r²SCAN+rVV10 with HSE06 band edges predicts that Im-3m Ta(100) on top of P4_32_12 ZnP2(001) (remark: this method failed a lab check: a barrier's change between two metals on one substrate) has an electron Schottky barrier of 0.98 eV and a hole Schottky barrier of 1.14 eV.
r2SCAN predicts that indium impurity on the Si site at the C49 TiSi2(021)/Si(110) interface (1.19×10¹⁴ per cm²) (remark: a lone dopant may differ; an idealized interface; this method failed its lab check) has a barrier height for electrons (Φ_B,n) of 0.30 eV and a SBH for holes of 0.48 eV.
r²SCAN+rVV10 with HSE06 band edges predicts that 1L-SnS2 on a CoSi2(111) electrode (remark: this method failed a lab check: a barrier's change between two contacts, against spectra) has an electron Schottky barrier of 0.0135 eV and a hole Schottky barrier of 2.45 eV.
r²SCAN+rVV10 with HSE06 band edges gives Pm-3m ScRh3(100) on top of Fm-3m BaO(100) (remark: this method failed a lab check: a barrier's change between two metals on one substrate) an electron Schottky barrier of 0.299 eV and a hole Schottky barrier of 2.93 eV.
r²SCAN+rVV10 with HSE06 band edges predicts that the CuPd(110)–AlN(11−20) interface has an electron Schottky barrier of 3.31 eV.
r²SCAN+rVV10 with HSE06 band edges gives Pb(111) on CaCO3(10−14) (calcite structure) an electron Schottky barrier of 3.43 eV.
r²SCAN+rVV10 with HSE06 band edges predicts that Pt(111) on TiO2(001) (anatase structure) has an electron Schottky barrier of 0.85 eV. When Pt on TiO2 (rutile) is measured, the Schottky barrier for electrons is 0.5 eV (n-type, in air).
r²SCAN+rVV10 with HSE06 band edges gives the Fe(110)–brookite-type TiO2(110) interface an electron Schottky barrier of 0.41 eV.
r²SCAN+rVV10 with HSE06 band edges predicts that Pa-3 PdSb2(100) on top of Fm-3m LiH(100) (remark: this method failed a lab check: a barrier's change between two metals on one substrate) has an electron Schottky barrier of 3.16 eV and a hole Schottky barrier of 0.804 eV.
r²SCAN+rVV10 with HSE06 band edges predicts that the Pt3Sn(111)–HfSiO4(100) interface has an electron Schottky barrier of 3.22 eV.
r²SCAN+rVV10 with HSE06 band edges gives monolayer PdSe2 on Re(0001) (remark: the sheet didn't stay whole; this method failed a lab check: a barrier's change between two contacts, against spectra) an electron Schottky barrier of 1.306 eV and a hole Schottky barrier of 0.939 eV.
r²SCAN+rVV10 with HSE06 band edges gives Cmcm V2B3(010) on top of P4_2/mnm TiO2(100) (remark: this method failed a lab check: a barrier's change between two metals on one substrate) an electron Schottky barrier of 0.480 eV and a hole Schottky barrier of 2.90 eV.
r²SCAN+rVV10 with HSE06 band edges gives Fm-3m Co2FeAl(110) on P42/mnm SnO2(100) (remark: this method failed a lab check: a barrier's change between two metals on one substrate) an electron Schottky barrier of -0.354 eV and a hole Schottky barrier of 3.21 eV.
r²SCAN with HSE06 band edges gives NbSi2 in contact with Ga2AsP(001) (remark: this method failed a lab check: a barrier's change between two contacts on one III–V crystal; this method failed a lab check: a barrier's change between two nitrides or other such compounds on Si or Ge) an electron Schottky barrier of 1.15 eV and a hole Schottky barrier of 0.654 eV.
r²SCAN with HSE06 band edges predicts that RhSi in contact with diamond(110) (remark: this method failed its lab check) has an electron Schottky barrier of 4.23 eV and a hole Schottky barrier of 1.07 eV.
r²SCAN+rVV10 with HSE06 band edges predicts that the Rh(001)–Zr-terminated CaZrO3(010) interface has an electron Schottky barrier of 2.74 eV.
r²SCAN with hybrid band edges gives a-Pr0.6La0.4O1.09N0.27/4H-SiC (remark: a learned potential made the glass; this method failed a lab check: barrier for electrons; 4f levels left out) an electron barrier height of -0.334 eV.
r²SCAN+rVV10 with HSE06 band edges gives the NiAl(110)–LiF(110) interface an electron Schottky barrier of 5.67 eV.
r²SCAN+rVV10 with HSE06 band edges gives Os(0001) on AlN(11−20) (wurtzite structure) an electron Schottky barrier of 3.00 eV.
r²SCAN with HSE06 band edges predicts that ScAs on ZnO(0001) (remark: this method failed its lab check) has an electron Schottky barrier of -1.09 eV and a hole Schottky barrier of 3.58 eV.
r²SCAN with HSE06 band edges predicts that Ir on InAs(110) (remark: this method failed a lab check: a barrier's change between two contacts on one III–V crystal; this method failed a lab check: a barrier's change between two nitrides or other such compounds on Si or Ge) has an electron Schottky barrier of -0.568 eV and a hole Schottky barrier of 0.818 eV.
r²SCAN+rVV10 with HSE06 band edges gives P6_3/mmc Zn(0001) on top of F-43m HfPdSn(110) (remark: this method failed a lab check: a barrier's change between two metals on one substrate) an electron Schottky barrier of 0.160 eV and a hole Schottky barrier of 0.421 eV.
r²SCAN+rVV10 with HSE06 band edges predicts that the Ir(111)–CaO(110) interface has an electron Schottky barrier of 2.61 eV.
r²SCAN+rVV10 with HSE06 band edges gives Pd(111) on ZnTiO3(0001) (ilmenite structure) an electron Schottky barrier of 2.54 eV.